First-principles data

Calculations on Sr2PdSn2 (C2/m) with r²SCAN yield a ρλ along the worst axis of 46.2 ×10⁻¹⁶ Ω m².
With r²SCAN, we obtain for Ti4MoMn5 (P4/mmm) a ρλ along the worst axis of 50.0 ×10⁻¹⁶ Ω m².
Calculations on Y2Sn (Pnma) with r²SCAN yield a ρλ along the worst axis of 105 ×10⁻¹⁶ Ω m².
Calculations on Zr3Rh4Ge4 (Immm) with r²SCAN yield a ρλ along the worst axis of 29.0 ×10⁻¹⁶ Ω m².
With r²SCAN, we obtain for Hf4NiAuP2 (Pm) a ρλ along the worst axis of 56.0 ×10⁻¹⁶ Ω m².
Calculations on MgNi6Si6 (P6/mmm) with r²SCAN yield a ρλ along the worst axis of 25.0 ×10⁻¹⁶ Ω m².
With r²SCAN+rVV10, we obtain for La5IrS4 (I4/m) a ρλ along the worst axis of 28.8 ×10⁻¹⁶ Ω m².
With r²SCAN, we obtain for AgGa11Sn (C2/m) a ρλ along the worst axis of 12.8 ×10⁻¹⁶ Ω m².